r²SCAN gives SrAgScSe₃ (C2/m) an energy above the hull (EAH) of 37 meV atom⁻¹, a cohesive energy per atom of 4.33 eV per atom and a theoretical density of 5.36 g/cc.
r²SCAN+rVV10 gives KSc5Se8 (C2/m) an energy above the hull (EAH) of 5 meV atom⁻¹, a cohesive energy per atom of 5.06 eV per atom and a theoretical density of 4.22 g/cc.
r²SCAN+rVV10 gives TlAgBeBr₄ (P2₁/m) an energy above the hull (EAH) of 20 meV atom⁻¹, a cohesive energy per atom of 3.07 eV per atom, a theoretical density of 5.63 g/cc and a formation energy E_f calculated with spin–orbit coupling (SOC) of -0.854 eV per atom.
r²SCAN+U+rVV10 gives CsPbFe₂Br₈ (Cm) an energy above the hull (EAH) of 74 meV atom⁻¹, a theoretical density of 4.19 g/cc and a formation energy E_f calculated with spin–orbit coupling (SOC) of -0.970 eV per atom.
r²SCAN+rVV10 predicts that C20H26O16Zn2 (P-1) has an energy above the hull (EAH) of 138 meV atom⁻¹, a cohesive energy per atom of 4.78 eV per atom and a theoretical density of 1.92 g/cc.
r²SCAN gives Ba₂RuO₂Se₂ (C2/m) an energy above the hull (EAH) of 57 meV atom⁻¹, a cohesive energy per atom of 4.92 eV per atom and a theoretical density of 6.04 g/cc.
r²SCAN+rVV10 gives Na8Sb2S (C2/m) an energy above the hull (EAH) of 40 meV atom⁻¹, a cohesive energy per atom of 2.33 eV per atom, a theoretical density of 2.65 g/cc and a formation energy E_f calculated with spin–orbit coupling (SOC) of -0.715 eV per atom.
r²SCAN+U predicts that NaFeCr₂O₈ (C2/m) has an energy above the hull (EAH) of 0.0 meV atom⁻¹ and a theoretical density of 3.22 g/cc.
r²SCAN+rVV10 gives Cd3AsI2Cl (Pm) an energy above the hull (EAH) of 38 meV atom⁻¹, a cohesive energy per atom of 2.24 eV per atom, a theoretical density of 5.08 g/cc and a formation energy E_f calculated with spin–orbit coupling (SOC) of -0.625 eV per atom.
r²SCAN+rVV10 predicts that CrSeS (P6₃mc) has an energy above the hull (EAH) of 202 meV atom⁻¹, a cohesive energy per atom of 3.79 eV per atom and a theoretical density of 4.85 g/cc.
r²SCAN+U gives CsMo₃O₈ (P3̄m1) an energy above the hull (EAH) of 0.0 meV atom⁻¹ and a theoretical density of 3.83 g/cc.
r²SCAN predicts that NaGdMgWO6 (P21) has an energy above the hull (EAH) of 0.0 meV atom⁻¹, a cohesive energy per atom of 6.08 eV per atom, a theoretical density of 6.95 g/cc and a formation energy E_f calculated with spin–orbit coupling (SOC) of -2.888 eV per atom.
r²SCAN gives BaY₂PtO₅ (P4/mbm) an energy above the hull (EAH) of 8 meV atom⁻¹, a cohesive energy per atom of 6.31 eV per atom, a theoretical density of 7.78 g/cc and a formation energy E_f calculated with spin–orbit coupling (SOC) of -2.954 eV per atom.
r²SCAN predicts that SrCoZr₂N₄ (Cmcm) has an energy above the hull (EAH) of 0.0 meV atom⁻¹, a cohesive energy per atom of 5.99 eV per atom and a theoretical density of 6.16 g/cc.
r²SCAN+rVV10 gives TlScGeSe3 (P21/m) an energy above the hull (EAH) of 11 meV atom⁻¹, a cohesive energy per atom of 4.16 eV per atom, a theoretical density of 5.81 g/cc and a formation energy E_f calculated with spin–orbit coupling (SOC) of -1.015 eV per atom.
r²SCAN gives YNbRh₂Bi₂ (Pmn2₁) an energy above the hull (EAH) of 0.0 meV atom⁻¹, a cohesive energy per atom of 5.00 eV per atom, a theoretical density of 9.98 g/cc and a formation energy E_f calculated with spin–orbit coupling (SOC) of -0.617 eV per atom.